DFT results

## T2-phase Ta₅GeB₂
r2SCAN meta-GGA results
ε″ (interband, 3 eV): 15
ε″ (interband, 5 eV): 12

## Tl₂PbTe₂ in R3̄m, rhombohedral
HSE06+D3 results
cell volume per atom: 32.8 Å^3/atom

## Ta₆PtSn in Pm3̄, cubic
r2SCAN meta-GGA results
remark: metallic, and in good metals electrons carry most of the heat
K/μ: 2.61
v_l: 4.44 km s⁻¹
transverse wave speed c_T: 2.24 km s⁻¹
mean acoustic wave velocity: 2.51 km s⁻¹
Debye temperature (Θ_D): 286 K
minimum lattice thermal conductivity: 0.73 W/m·K

## Mg2In6Bi in C2/m
r2SCAN meta-GGA results
ε″ (interband, 0.5 eV): 218
ε″ (interband, 0.75 eV): 123
ε″ (interband, 1 eV): 79
ε″ (interband, 1.25 eV): 55
ε″ (interband, 1.5 eV): 44
ε″ (interband, 2 eV): 20

## Li2GaBSe4 in I-4, on the lattice of Li2GaBS4
PBEsol0 results
calculated bandgap: 3.40 eV

## KLaS₂ in R3̄m, rhombohedral, La-on-K antisite defect
r²SCAN+rVV10 with HSE06 band edges results
remark: further charges may be stable
trap level E_t − E_v (+2/+1): 3.07 eV
trap depth E_c − E_t (+2/+1): 0.42 eV
trap level E_t − E_v (+1/0): 3.34 eV

## TlAgHg2Te4 in I-42m, (100) surface
r²SCAN+rVV10 results
surface energy: 0.35 J m⁻²

## Sr₂NiI₆ in C2/m, monoclinic
r²SCAN+rVV10 results
ρ_calc: 5.186 g/cm3
mean nearest-neighbour distance: 2.963 Å
unit-cell parameter a: 13.83 Å
unit-cell edge length b: 4.437 Å
c-axis length: 10.40 Å
conventional unit cell angle β: 92.73 °

## Cr₂MnRh₆ in C2/m, monoclinic
r2SCAN meta-GGA results
net magnetization: 0.00 μ_B/atom

## AgIrTe₂ in R3̄m, rhombohedral
r²SCAN shifted to the HSE06 gap + SOC results
calculated absorption edge offset above E_g: 1.10 eV
energy at which direct absorption first reaches 10 per micrometre: 1.74 eV
direct absorption coefficient at 589 nm: 21 per μm
ideal PCE at 0.5 μm absorber thickness (direct transitions only): 3.0 %

## Ni₃Te₂Se₄ in C2/m, monoclinic
r2SCAN meta-GGA results
elastic tensor component C11: 136 GPa
elastic tensor component C12: 38.5 GPa
elastic tensor component C13: 42.0 GPa
elastic tensor component C22: 141 GPa
elastic tensor component C23: 46.9 GPa
elastic tensor component C33: 126 GPa

## C2/m TiO(001) on R-3c Al6Ge5(11-20)
r²SCAN+rVV10 results
shortest distance across the interface: 1.83 Å
interface dipole Δ: -1.57 eV

## Ba6Hf5S16 in I4/mmm
HSE06 + SOC results
σ_aa/τ at zero doping and T = 900 K: 0.0047 ×10¹⁸ per Ω m s

## WMo2S6 in P3m1
HSE06 + SOC results
thermoelectric power of the undoped crystal parallel to the a axis at 900 K: -161 uV/K

## LaRhSn₂(001) in Cmcm, orthorhombic, outermost layer LaSn₂, subsurface Sn
r2SCAN meta-GGA results
workfunction: 3.80 eV

## C₆H₅IN₂O₂ in P1̄, triclinic
r²SCAN+rVV10 results
E_hull: 433 meV atom⁻¹
atomisation energy per atom: 4.73 eV per atom
ρ_calc: 2.42 g/cm3
ΔH_f (incl. SOC): -0.061 eV per atom

## In₆S₇ in P2₁/m, monoclinic
r2SCAN meta-GGA results
elastic tensor component C46: 1.0 GPa

## Rb₂Mg₂H₄ClF in I4/mmm, tetragonal
DFT-LDA results
calculated bandgap: 0.00 eV

## Ca₂Au₃ in P3̄m1, trigonal
PET-MAD-S 1.6 (machine-learned potential) results
Voigt–Reuss–Hill shear modulus: 8.03 GPa
Hill Young's modulus E_H: 22.81 GPa
C11: 60.95 GPa
C12: 52.76 GPa
C13: 26.29 GPa
C33: 95.91 GPa

## Li4H16PN3C4O12 in P1
optPBE-vdW results
calculated bandgap: 5.30 eV

## ordered Mg₀.₅Zn₀.₅Zr₃ in P4/mmm, tetragonal
r2SCAN meta-GGA results
average QTAIM atomic volume of Mg: 6.6 Å³
average QTAIM atomic volume of Zr: 23.7 Å³
average QTAIM atomic volume of Zn: 23.0 Å³

## fcc Cu(110)/low-pressure Mg₃BN₃(101̄2)
r²SCAN+rVV10 with HSE06 band edges results
remark: this method failed a lab check: a barrier's change between two metals on one substrate
n-SBH: 0.846 eV
p-SBH: 1.73 eV

## Ca₄RhAg(111̄) in C2/c, monoclinic, outermost layer Ca, subsurface Ca
r2SCAN meta-GGA results
workfunction: 2.67 eV

## KB3H8 in Cmcm
r2SCAN meta-GGA results
E_hull: 56 meV atom⁻¹
atomisation energy per atom: 3.43 eV per atom
ρ_calc: 1.14 g/cm3

## monoclinic AlNbO₄ in C2/m, monoclinic
r²SCAN+D3(BJ) results
cell volume per atom: 11.7 Å^3/atom

## Bi2Cu2O2TeSe in P4mm
r2SCAN meta-GGA results
average high-frequency dielectric constant ε_∞: 14.68

## TlCu(SO₄)(OH) in P2₁/m, monoclinic
r²SCAN+U+rVV10 results
net magnetization: 0.11 μ_B/atom

## TiSe in P6̄m2, hexagonal, on the lattice of ZrSe
HSE12s results
DOS near E_F (about ±0.2 eV): 0.137 states/eV per atom

## HfAgSn₂ in P4/mmm, tetragonal
r2SCAN meta-GGA results
ρ_calc: 9.21 g/cm3
energy relative to the most stable decomposition products: 134 meV atom⁻¹
atomisation energy per atom: 4.00 eV per atom
DOS at E_F: 0.36 per eV per atom

## ZnSnTeO₆ in P321, trigonal, p-type transport
r²SCAN + SOC results
remark: The holes are so heavy that they may hop rather than move in bands, which the calculation assumes
S at carrier concentration 1e+18 cm⁻³ and T = 900 K: 868 uV/K
S at carrier concentration 1e+19 cm⁻³ and T = 900 K: 670 uV/K
S at carrier concentration 1e+20 cm⁻³ and T = 900 K: 471 uV/K
S at carrier concentration 1e+21 cm⁻³ and T = 900 K: 273 uV/K

## YCr₂S₄ in Imma, orthorhombic
r2SCAN meta-GGA results
formation energy per atom: -1.44 eV per atom

## InGeS₃ in P3̄1m, trigonal
r²SCAN+rVV10 results
phonon free energy at 50 K: 39 meV atom⁻¹
phonon free energy at 100 K: 36 meV atom⁻¹
phonon free energy at 200 K: 20 meV atom⁻¹
phonon free energy at 298 K: -7 meV atom⁻¹
phonon free energy at 600 K: -128 meV atom⁻¹
phonon free energy at 1000 K: -348 meV atom⁻¹